DFT results

## LuMo6S8 (R-3)
r2SCAN results
energy of formation: -1.03 eV per atom

## Ge₂BrCl₇ (R3m, rhombohedral)
rev-vdW-DF2 results
computed band gap: 2.72 eV

## CdI2-type VI₂
r2SCAN+rVV10 results
density: 5.28 g/cm³
energy above competing phases: -164 meV/atom
cohesive energy: 3.47 eV/atom
lab value: density = 5.25 g/cm³ (X-ray density), cohesive energy = 3.4 eV per atom (heats of formation)

## Eu₂Nb₅O₉ (P4/mmm, tetragonal)
r2SCAN results
remark: the magnetic order is undecided
largest atomic moment: 6.80 μB
magnetisation: 0.78 T
size of the spin polarisation at Fermi level: 12 %
lead of parallel spins over the best other order: 2 meV per magnetic atom

## Rh (Fm-3m)
PBEsol results
elastic constant C44: 211.9 GPa
Poisson's ratio (Hill average): 0.254
longitudinal speed of sound in a polycrystal: 6.484 km/s
transverse speed of sound in a polycrystal: 3.724 km/s
elastic Debye temperature: 516.8 K
lab value: C44 = 184 GPa (fcc, 300 K), Poisson's ratio = 0.26 (fcc), longitudinal speed of sound = 6 km/s, transverse speed of sound = 3.64 km/s, Debye temperature = 480 K (fcc)

## BiCdSe₂I (C2/m, monoclinic)
HSE06 results
computed band gap: 2.03 eV

## Cd₃HgTe₄ (Pm, monoclinic), +3% axial strain in the [010] direction
PBE results
energy relative to the unstrained cell: 3.447 meV/atom
uniaxial stress, positive in tension: 1.036 GPa

## BiSb₃Se₃Te₃ (Cm, monoclinic), 2D sheet, 1 layer thick
PBE+D3(BJ) results
cleavage energy: 0.42 J/m²